Co1 F1 H1 O1 (R3m, rhombohedral) by r2SCAN+U+rVV10 → minimum O–H interatomic distance 0.98 Å, minimum H–F interatomic distance 1.70 Å, minimum Co–O interatomic distance 2.03 Å
V12PdSi3 (Pmmm) by r2SCAN → nearest-neighbour V–V distance 2.28 Å, minimum V–Si interatomic distance 2.59 Å, minimum V–Pd interatomic distance 2.62 Å
Cu2 Y1 Zn1 (Pnma, orthorhombic) by r2SCAN → nearest-neighbour Cu–Cu distance 2.49 Å, minimum Cu–Zn interatomic distance 2.51 Å, minimum Y–Cu interatomic distance 2.72 Å
Fe1 Lu2 Mg1 O6 (P-1, triclinic) by r2SCAN+U → minimum Fe–O interatomic distance 1.81 Å, minimum Mg–O interatomic distance 1.96 Å, minimum Lu–O interatomic distance 2.18 Å
Ag3 Mg4 Pd2 (P-3m1, trigonal) by r2SCAN → minimum Mg–Ag interatomic distance 2.77 Å, minimum Mg–Pd interatomic distance 2.77 Å, nearest-neighbour Ag–Ag distance 2.79 Å
Hf2 S1 Te3 (C2/m, monoclinic) by r2SCAN+rVV10 → minimum Hf–S interatomic distance 2.53 Å, minimum Hf–Te interatomic distance 2.85 Å
Zr2Au3Al2 (C2/m) by r2SCAN → minimum Au–Al interatomic distance 2.54 Å, minimum Zr–Al interatomic distance 2.88 Å
Y5Rh2In4 (Pbam) by r2SCAN → minimum Y–Rh interatomic distance 2.77 Å, minimum Rh–In interatomic distance 2.90 Å, minimum Y–In interatomic distance 3.19 Å
Mo6 S8 Sb1 (R-3, rhombohedral) by r2SCAN → minimum Mo–S interatomic distance 2.40 Å, minimum Sb–S interatomic distance 2.66 Å
Cu3VTe3Se (R3m) by r2SCAN → minimum V–Se interatomic distance 2.34 Å, minimum Cu–Se interatomic distance 2.40 Å, minimum Cu–Te interatomic distance 2.56 Å
Sc1 Sn1 (Cmcm, orthorhombic) by r2SCAN → minimum Sc–Sn interatomic distance 2.93 Å
Cs1 H3 K1 Na1 (P21/m, monoclinic) by r2SCAN → minimum Na–H interatomic distance 2.30 Å, minimum K–H interatomic distance 2.80 Å, minimum Cs–H interatomic distance 3.08 Å